Computed values

Q: What does r2SCAN meta-GGA give for the rhodium indium antimonide RhInSb in F-43m, no. 216?
A: The specific surface energy of the easiest face in its most favourable termination is 0.71 J m-2 and the electron work function for the energetically most favorable surface orientation and termination is 4.35 eV.